Computed values

Task: estimate the rigid-ion Morse (force field) result for ZrO2 [Pca21].
Answer: unit cell volume (12 atoms) 137.0 Å³ and volume per atom 11.41 Å³

Q: What does HSE give for PSbSiZn [I2₁2₁2₁, orthorhombic]?
A: The unit cell volume is 369.0 Å³ and the number of formula units Z is 4.

Q: What does r²SCAN give for Ce₂O₅Se₂Ti₂ [I4/mmm, tetragonal]?
A: The unit cell volume is 367.6 Å³, the number of formula units Z is 2 and the volume per atom is 16.71 Å³.

Task: estimate the MACE-MPA-0+D3(BJ) (machine-learned potential) result for wurtzite MgTe [P63mc].
Answer: unit cell volume (4 atoms) 132.2 Å³

Task: estimate the r²SCAN result for CMo₃NRu [Imm2, orthorhombic].
Answer: unit cell volume (Z = 2) 144.3 Å³

Task: estimate the PET-OMat-S (machine-learned potential) result for silver gallium oxide (AgGaO₂) [R3m, rhombohedral].
Answer: unit cell volume (hexagonal axes) 145.8 Å³ and number of formula units Z 3

Q: What does r²SCAN give for GeMgNi₃Se₂ [R3̄m, rhombohedral]?
A: The unit cell volume (hexagonal axes, Z = 3) is 333.9 Å³.

Q: What does PET-OMAD-S (machine-learned potential) give for strontium cadmium antimonide (SrCdSb₂) [P4/nmm, tetragonal]?
A: The unit cell volume (Z = 2) is 227.2 Å³.

Task: estimate the PET-OMat-S+D3(BJ) (machine-learned potential) result for cadmium zinc niobium sulfide (CdZnNb₂S₇) [C2, monoclinic].
Answer: unit cell volume (22 atoms) 517.2 Å³

Task: estimate the PBE+U result for iron phosphide (Fe₂P) [P6̄2m, hexagonal].
Answer: unit cell volume (9 atoms) 120.9 Å³

Q: What does HSE give for Cd2HfNbO6 [R-3]?
A: The unit cell volume (hexagonal axes) is 945.6 Å³, the number of atoms in the cell is 60 and the volume per atom is 15.76 Å³.

Q: What does HSE give for aluminum chromium nickel carbide (AlCrNi₂C) [P4/mmm, tetragonal]?
A: The unit cell volume (5 atoms) is 55.19 Å³.

Q: What does EAM (force field) give for the Fe-Pt-Ni compound FePtNi₆ [P4/mmm, tetragonal]?
A: The unit cell volume is 89.48 Å³ and the number of formula units Z is 1.

Task: estimate the PET-OMat-S (machine-learned potential) result for Hf4ZrCN4 [R3m].
Answer: unit cell volume (hexagonal axes) 358.5 Å³ and number of formula units Z 3

Q: What does r2SCAN+D3(BJ) give for Nb₂S₄Se₂W [Cm, monoclinic]?
A: The unit cell volume is 355.1 Å³ and the number of atoms in the cell is 18.

Task: estimate the DFT-LDA result for ClSbTl₂ [P6̄m2, hexagonal].
Answer: unit cell volume 219.6 Å³ and number of formula units Z 2

Task: estimate the GGA-PBE result for tin titanium oxide (SnTi₂O₆) [C2, monoclinic].
Answer: unit cell volume (18 atoms) 357.2 Å³

Q: What does MACE-MPA-0 (machine-learned potential) give for tantalum molybdenum silicide (Ta₂MoSi₆) [C222, orthorhombic]?
A: The unit cell volume is 254.5 Å³, the number of atoms in the cell is 18 and the volume per atom is 14.14 Å³.

Q: What does DFT-LDA give for iridium cobalt silicide (IrCo₂Si₃) [P4/mmm, tetragonal]?
A: The unit cell volume is 66.33 Å³ and the number of formula units Z is 1.

Q: What does r²SCAN give for the Pd-Cu compound Pd₂Cu [Pnma, orthorhombic]?
A: The unit cell volume (12 atoms) is 166.4 Å³ and the volume per atom is 13.87 Å³.

Q: What does GGA-PBEsol give for Au₂ClCs₂HRb₂ [P2/m, monoclinic]?
A: The unit cell volume (Z = 1) is 305.4 Å³.

Task: estimate the PET-OMat-S (machine-learned potential) result for NbW2Al [I41/amd].
Answer: unit cell volume (Z = 8) 525.5 Å³

Task: estimate the PET-OMAD-S (machine-learned potential) result for the In-La-Tl-Ga compound In₃La₃TlGa₂ [P6̄, hexagonal].
Answer: unit cell volume (Z = 1) 231.6 Å³ and volume per atom 25.73 Å³

Task: estimate the r²SCAN result for manganese bismuth oxide (MnBiO₄) [Cmmm, orthorhombic].
Answer: unit cell volume 143.5 Å³ and number of formula units Z 2

Task: estimate the rSCAN result for ThCr2Si2-type As₂BaRh₂ [I4/mmm, tetragonal].
Answer: unit cell volume 214.0 Å³ and number of formula units Z 2

Task: estimate the HSE result for hafnium vanadium nickel germanide (HfVNi₂Ge₄) [P4mm, tetragonal] (remark: doubtful).
Answer: unit cell volume 120.0 Å³ and number of formula units Z 1

Q: What does PBE0 give for the Ba-Cd-Bi compound Ba₂CdBi₂ [Cmc2₁, orthorhombic]?
A: The unit cell volume (Z = 4) is 802.9 Å³ and the volume per atom is 40.14 Å³.

Q: What does GGA-PBEsol give for barium zirconium titanium oxide (Ba₃Zr₂TiO₉) [P4/mmm, tetragonal]?
A: The unit cell volume (Z = 1) is 210.1 Å³.

Q: What does GGA-PBEsol give for CdHfO3 [C2/m] (remark: doubtful)?
A: The unit cell volume is 271.4 Å³ and the number of formula units Z is 4.

Task: estimate the HSE result for Ga₂InNO₃ [Cc, monoclinic].
Answer: unit cell volume (Z = 4) 332.6 Å³ and volume per atom 11.88 Å³

Q: What does MACE-MPA-0+D3(BJ) (machine-learned potential) give for AsCoO₄ [C2/m, monoclinic]?
A: The unit cell volume is 128.6 Å³ and the number of atoms in the cell is 12.

Task: estimate the GGA-PBE result for potassium silver tantalum sulfide (K₂AgTaS₄) [Fddd, orthorhombic].
Answer: unit cell volume 1868 Å³ and number of atoms in the cell 64